{"formula": "La2ZrTiGe2", "sg": "P-4m2, tetragonal", "xc": "PBEsol+DMFT", "Sommerfeld coefficient [mJ/(mol K²)]": 25.290}
{"formula": "TiNbSe2Te2", "sg": "P3m1, trigonal", "xc": "PBEsol+DMFT", "Sommerfeld coefficient [mJ/(mol K²)]": 11.556}
{"formula": "CuNi2Se4", "sg": "C2/m, monoclinic", "xc": "PBEsol+DMFT", "Sommerfeld coefficient [mJ/(mol K²)]": 11.249}
{"formula": "Ni2BiSbP2", "sg": "P2_1, monoclinic", "xc": "PBEsol+DMFT", "Sommerfeld coefficient [mJ/(mol K²)]": 5.142}
{"formula": "MnAl2", "sg": "P4/mmm, tetragonal", "xc": "PBEsol+DMFT", "Sommerfeld coefficient [mJ/(mol K²)]": 21.861}
{"formula": "Sc3CoRh2Pt6", "sg": "C2/m, monoclinic", "case": "-2.4% biaxial strain in the (001) plane", "xc": "PBEsol+DMFT", "Sommerfeld coefficient [mJ/(mol K²)]": 56.18}
{"formula": "VWMo2Si8", "sg": "Cmm2, orthorhombic", "xc": "PBEsol+DMFT", "Sommerfeld coefficient [mJ/(mol K²)]": 12.88}
{"formula": "Ti2Cr2C3", "sg": "R-3m, rhombohedral", "xc": "PBEsol+DMFT", "Sommerfeld coefficient [mJ/(mol K²)]": 15.687}